DFT results

W2PtSi3 [Cm, #8]; r2SCAN; conventional cell volume (12 atoms): 171.1 Å³
9R-barium ruthenate; revPBE; volume of the conventional unit cell (hexagonal axes): 652.0 Å³; number of atoms in the cell: 45
Sn3Ge4SeTe6 [Cm, #8]; r2SCAN; conventional cell volume: 826.3 Å³; number of formula units Z: 2
Ti3Se2O4 [C2, #5]; PBE; unit-cell volume (Z = 2): 455.2 Å³
RuIrCo3 [Imm2, #44]; SevenNet-0 (machine-learned potential); unit cell volume (Z = 2): 121.3 Å³
yttrium scandate (YScO3) [Imma, #74]; SevenNet-0 (machine-learned potential); unit cell volume (Z = 4): 257.4 Å³
C18H8N4O2 [C2/m]; r²SCAN+D3(BJ); unit-cell volume: 612.4 Å³; number of formula units Z: 2
CdHgSSe [Cm, #8]; r2SCAN; unit-cell volume: 660.2 Å³; number of formula units Z: 6
LiTi3Ir2Ga3 [P-62m]; r2SCAN; cell volume V: 133.3 Å³; number of formula units Z: 1; volume per atom: 14.81 Å³
Sc2MgGe2 [P4/mbm, #127]; r2SCAN; unit-cell volume: 192.9 Å³; number of atoms in the cell: 10; volume per atom: 19.29 Å³
InAl2As3 [P-4m2, #115]; r²SCANh; unit cell volume (Z = 2): 293.6 Å³
Mg5CdSe6 [P31m, #157]; r2SCAN; conventional cell volume: 320.4 Å³; number of formula units Z: 1
cadmium sulfide (CdS) [R3m, #160]; LDA; cell volume V (hexagonal axes, Z = 15): 720.7 Å³
L12 VPd3; r2SCAN; cell volume: 58.52 Å³; number of formula units Z: 1; volume per atom: 14.63 Å³
C2H6Cl5TaS [Cmc2_1, #36]; rVV10; conventional cell volume (Z = 4): 1010 Å³
MgCd3SSe3 [R3m, #160]; MACE-MPA-0 (machine-learned potential); volume of the conventional unit cell (hexagonal axes): 682.4 Å³; number of formula units Z: 3
chromium(III) oxychloride (CrOCl) [Pmmn, #59]; r²SCAN+U; unit-cell volume: 99.36 Å³; number of formula units Z: 2
CaAuAs [P-6m2, #187]; MACE-MPA-0 (machine-learned potential); unit-cell volume: 69.14 Å³; number of formula units Z: 1
MnRuP2 [P2_1/m, #11]; PET-MAD-S 1.6 (machine-learned potential); cell volume: 97.48 Å³; number of atoms in the cell: 8; volume per atom: 12.19 Å³
inverse spinel zinc orthostannate [P4_122, #91]; r²SCAN+rVV10; conventional cell volume: 322.0 Å³; number of atoms in the cell: 28; volume per atom: 11.50 Å³
Ta4CN [C2/m]; r²SCAN+D3(BJ); volume of the unit cell (Z = 2): 161.2 Å³; volume per atom: 13.43 Å³
half-Heusler ScPtSb; PBEsol; cell volume V: 251.5 Å³; number of formula units Z: 4
Cu2CoCrO4 [C2/m, #12]; r2SCAN; cell volume V: 164.3 Å³; number of formula units Z: 2; volume per atom: 10.27 Å³
Ga4Al4N3As5 [Pm, #6]; MACE-MPA-0 (machine-learned potential); unit cell volume: 289.8 Å³; number of formula units Z: 1